Simulation summary

Formula, Symmetry, Case, Method, Result, measured
calcite-type InBO3, R-3c, element: O, "r2SCAN, harmonic", "upper bound over lower bound of the lowest forbidden phonon frequency range (DFT-r2SCAN, 1 if there is none) 1.07; DFT-r2SCAN zero point energy 97.4 meV/atom; r2SCAN vibrational entropy at 298 K 76.5 J/(mol K); average vibrational frequency of O (r2SCAN) 515 cm-1; r²SCAN average force constant of oxygen 337 N/m; one-dimensional root-mean-square displacement of oxygen at 0 K from r2SCAN 0.0542 angstrom", -
Al3O3(PO4), R3m, -, "r2SCAN, harmonic", "upper bound over lower bound of the lowest forbidden phonon frequency range (DFT-r2SCAN, 1 if there is none) 1.14; DFT-r2SCAN zero point energy 97.9 meV/atom; r2SCAN vibrational entropy at 298 K 136 J/(mol K)", -
4H-SnS2, -, element: Sn, "r2SCAN+rVV10, harmonic", "upper bound over lower bound of the lowest forbidden phonon frequency range (DFT-r2SCAN, 1 if there is none) 1.06; DFT-r2SCAN zero point energy 39.5 meV/atom; r2SCAN vibrational entropy at 298 K 87.0 J/(mol K); average vibrational frequency of Sn (r2SCAN) 138 cm-1; r²SCAN average force constant of tin 181 N/m; one-dimensional root-mean-square displacement of tin at 0 K from r2SCAN 0.0386 angstrom", SnS2 (P-3m1): standard entropy = 87.5 J/(mol K) (298 K)
MnGaAl2, I4/mmm, -, "r2SCAN, harmonic", "upper bound over lower bound of the lowest forbidden phonon frequency range (DFT-r2SCAN, 1 if there is none) 1; DFT-r2SCAN zero point energy 39.0 meV/atom; r2SCAN vibrational entropy at 298 K 111.2 J/(mol K)", -
LaYPd4, Cmcm, -, "r2SCAN, harmonic", "upper bound over lower bound of the lowest forbidden phonon frequency range (DFT-r2SCAN, 1 if there is none) 1; DFT-r2SCAN zero point energy 21.6 meV/atom; r2SCAN vibrational entropy at 298 K 246.0 J/(mol K)", -
Os3P3Te2Se, P21/c, element: Te, "r2SCAN+rVV10, harmonic", "upper bound over lower bound of the lowest forbidden phonon frequency range (DFT-r2SCAN, 1 if there is none) 1.19; DFT-r2SCAN zero point energy 44.8 meV/atom; r2SCAN vibrational entropy at 298 K 232.2 J/(mol K); average vibrational frequency of Te (r2SCAN) 173 cm-1; r²SCAN average force constant of tellurium 247 N/m; one-dimensional root-mean-square displacement of tellurium at 0 K from r2SCAN 0.0292 angstrom", -
Hf2Ti3GeO12, P-1, -, "r2SCAN, harmonic", "upper bound over lower bound of the lowest forbidden phonon frequency range (DFT-r2SCAN, 1 if there is none) 1; DFT-r2SCAN zero point energy 74.0 meV/atom; r2SCAN vibrational entropy at 298 K 299 J/(mol K)", -
AuAlTe2, I-42d, element: Au, "r2SCAN+rVV10, harmonic", "upper bound over lower bound of the lowest forbidden phonon frequency range (DFT-r2SCAN, 1 if there is none) 1.89; DFT-r2SCAN zero point energy 26.1 meV/atom; r2SCAN vibrational entropy at 298 K 175.2 J/(mol K); average vibrational frequency of Au (r2SCAN) 52 cm-1; r²SCAN average force constant of gold 50 N/m; one-dimensional root-mean-square displacement of gold at 0 K from r2SCAN 0.0509 angstrom", -
Ba2HgTe2, P4/nmm, -, "r2SCAN+rVV10, harmonic", "upper bound over lower bound of the lowest forbidden phonon frequency range (DFT-r2SCAN, 1 if there is none) 1; DFT-r2SCAN zero point energy 13.2 meV/atom; r2SCAN vibrational entropy at 298 K 273.0 J/(mol K)", -
HgIr2Se4, Fd-3m, -, "r2SCAN, harmonic", "upper bound over lower bound of the lowest forbidden phonon frequency range (DFT-r2SCAN, 1 if there is none) 1; DFT-r2SCAN zero point energy 30.4 meV/atom; r2SCAN vibrational entropy at 298 K 244.3 J/(mol K)", -
α-LiAlO2, -, -, "r2SCAN, harmonic", "upper bound over lower bound of the lowest forbidden phonon frequency range (DFT-r2SCAN, 1 if there is none) 1; DFT-r2SCAN zero point energy 85.3 meV/atom; r2SCAN vibrational entropy at 298 K 46.0 J/(mol K)", LiAlO2 (phase not stated): standard entropy = 53.35 J/(mol K) (298 K)
Li3As, P63/mmc, element: Li, "r2SCAN, harmonic", "upper bound over lower bound of the lowest forbidden phonon frequency range (DFT-r2SCAN, 1 if there is none) 1; DFT-r2SCAN zero point energy 50.2 meV/atom; r2SCAN vibrational entropy at 298 K 94.8 J/(mol K); average vibrational frequency of Li (r2SCAN) 316 cm-1; r²SCAN average force constant of lithium 46 N/m; one-dimensional root-mean-square displacement of lithium at 0 K from r2SCAN 0.0964 angstrom", -